First-principles data

* rhombohedral perovskite PrAlO3: r²SCAN splitting of the top two valence bands 0.05 eV
* orthorhombic CaHfO3 [Pnma]: r²SCAN splitting of the top two valence bands 0.00 eV
* Li2PoBr6 [P-31m]: r2SCAN+rVV10 splitting of the top two valence bands 0.13 eV
* BaMg2P2 [Fddd]: r2SCAN+rVV10 splitting of the top two valence bands 0.00 eV
* SrBe2N2 [I4/mcm]: r²SCAN splitting of the top two valence bands 0.10 eV
* TbDyAg2O4 [P-3m1]: r²SCAN splitting of the top two valence bands 0.00 eV
* KNaAuBi [P21/m]: r2SCAN+rVV10 splitting of the top two valence bands 0.00 eV
* RbNa2AgO2 [Pnnm]: r²SCAN splitting of the top two valence bands 0.00 eV
* NaInSn2Br6 [P1]: r2SCAN+rVV10 splitting of the top two valence bands 0.09 eV
* C10H10Br6N2O2U [P-1]: r2SCAN+rVV10 splitting of the top two valence bands 0.01 eV
* NaCd2Zn2As3 [R-3m]: r²SCAN splitting of the top two valence bands 0.00 eV
* Sc2GaF9 [P-3m1]: r²SCAN splitting of the top two valence bands 0.00 eV
* Cs2Sr3I8 [C2/m]: r2SCAN+rVV10 splitting of the top two valence bands 0.00 eV
* C4H6N4O [P21/c]: r2SCAN+rVV10 splitting of the top two valence bands 0.00 eV
* Mg2ScO2(PO4) [C2/c]: r²SCAN splitting of the top two valence bands 0.03 eV
* Tl2Zr(AsO4)2 [P-3]: r²SCAN splitting of the top two valence bands 0.00 eV